First-principles data

[r2SCAN+rVV10] orthorhombic CsKAsP2 (No. 69): principal component of the electric field gradient at the cesium site = 6.01 ×10²¹ V/m², EFG asymmetry parameter η at the Cs site = 0.66, Cs quadrupolar coupling magnitude = 0.498 MHz, highest pure quadrupole resonance frequency of cesium = 0.102 MHz, principal component of the electric field gradient at the potassium site = 1.51 ×10²¹ V/m², EFG asymmetry parameter η at the K site = 0.51
[DFT (r2SCAN)] HfPdGa2 (Pnma): principal component of the electric field gradient at the hafnium site = -4.96 ×10²¹ V/m², EFG asymmetry parameter η at the Hf site = 0.19, Hf quadrupolar coupling magnitude = 404 MHz, highest pure quadrupole resonance frequency of hafnium = 86.3 MHz, principal component of the electric field gradient at the palladium site = -2.37 ×10²¹ V/m², EFG asymmetry parameter η at the Pd site = 0.71
[DFT (r2SCAN)] tetragonal Mg3Ag2 (No. 139): principal component of the electric field gradient at the silver site = -0.25 ×10²¹ V/m², EFG asymmetry parameter η at the Ag site = 0.00
[DFT (r2SCAN)] orthorhombic Fe2NiGe2 (No. 51): principal component of the electric field gradient at the nickel site = -1.87 ×10²¹ V/m², EFG asymmetry parameter η at the Ni site = 0.02, Ni quadrupolar coupling magnitude = 7.32 MHz, highest pure quadrupole resonance frequency of nickel = 3.66 MHz
[DFT (r2SCAN)] monoclinic Na3BP2O8 (No. 15): principal component of the electric field gradient at the boron site = -0.27 ×10²¹ V/m², EFG asymmetry parameter η at the B site = 0.97, B quadrupolar coupling magnitude = 0.262 MHz, highest pure quadrupole resonance frequency of boron = 0.150 MHz
[DFT (r2SCAN)] La2YAlO (P4/mmm): principal component of the electric field gradient at the aluminum site = -0.81 ×10²¹ V/m², EFG asymmetry parameter η at the Al site = 0.00, Al quadrupolar coupling magnitude = 2.86 MHz, highest pure quadrupole resonance frequency of aluminum = 0.859 MHz, principal component of the electric field gradient at the oxygen site = 0.40 ×10²¹ V/m², EFG asymmetry parameter η at the O site = 0.00
[r2SCAN+U] monoclinic Cu3GaF8 (No. 4): principal component of the electric field gradient at the gallium site = -3.65 ×10²¹ V/m², EFG asymmetry parameter η at the Ga site = 0.46, Ga quadrupolar coupling magnitude = 15.1 MHz, highest pure quadrupole resonance frequency of gallium = 7.81 MHz
[DFT (r2SCAN)] Rh8GeSb2 (Immm): principal component of the electric field gradient at the germanium site = 3.83 ×10²¹ V/m², EFG asymmetry parameter η at the Ge site = 0.79, Ge quadrupolar coupling magnitude = 18.1 MHz, highest pure quadrupole resonance frequency of germanium = 2.86 MHz, principal component of the electric field gradient at the antimony site = -10.3 ×10²¹ V/m², EFG asymmetry parameter η at the Sb site = 0.68
[r2SCAN+U] triclinic Fe2TiV3(PO4)6 (No. 1): principal component of the electric field gradient at the titanium site = -1.13 ×10²¹ V/m², EFG asymmetry parameter η at the Ti site = 0.89, Ti quadrupolar coupling magnitude = 6.76 MHz, highest pure quadrupole resonance frequency of titanium = 1.32 MHz
[DFT (r2SCAN)] hexagonal LaCuGa (No. 187): principal component of the electric field gradient at the copper site = 10.9 ×10²¹ V/m², EFG asymmetry parameter η at the Cu site = 0.00, Cu quadrupolar coupling magnitude = 58.0 MHz, highest pure quadrupole resonance frequency of copper = 29.0 MHz, principal component of the electric field gradient at the gallium site = 10.0 ×10²¹ V/m², EFG asymmetry parameter η at the Ga site = 0.00
[r2SCAN+rVV10] hexagonal zirconium disulfide (No. 186): principal component of the electric field gradient at the zirconium site = -0.46 ×10²¹ V/m², EFG asymmetry parameter η at the Zr site = 0.00, Zr quadrupolar coupling magnitude = 1.94 MHz, highest pure quadrupole resonance frequency of zirconium = 0.583 MHz
[DFT (r2SCAN)] hexagonal La8CoIn3 (No. 186): principal component of the electric field gradient at the cobalt site = -0.34 ×10²¹ V/m², EFG asymmetry parameter η at the Co site = 0.00, Co quadrupolar coupling magnitude = 3.45 MHz, highest pure quadrupole resonance frequency of cobalt = 0.738 MHz, principal component of the electric field gradient at the indium site = -3.30 ×10²¹ V/m², EFG asymmetry parameter η at the In site = 0.40